Computed values

rVV10 predicts that CH3N3O2Se [P-1] has a unit-cell volume of 235.8 Å³, a number of formula units Z of 2 and a volume per atom of 11.79 Å³.
HSEsol+SOC gives CsKAuAs [Ama2] a unit-cell volume (16 atoms) of 519.5 Å³ and a volume per atom of 32.47 Å³.
r²SCAN predicts that Ca2Ni [Cmcm] has a unit-cell volume of 340.0 Å³ and a number of atoms in the cell of 12.
GGA-PBEsol predicts that Co7Ir [P-6m2] has a unit-cell volume of 86.88 Å³ and a number of formula units Z of 1.
GGA-PBEsol predicts that AlB3Sb4 [R3m] has a unit-cell volume (hexagonal axes, Z = 3) of 488.4 Å³.
r²SCAN+SOC predicts that In7SnPb [P312] has a unit-cell volume of 243.3 Å³ and a number of formula units Z of 1.
r²SCAN gives NiGaSn [F-43m] a unit-cell volume (Z = 4) of 206.6 Å³.
r²SCAN+rVV10 gives Na3Sr2EuSb2As [Amm2] a unit-cell volume of 532.3 Å³ and a number of formula units Z of 2.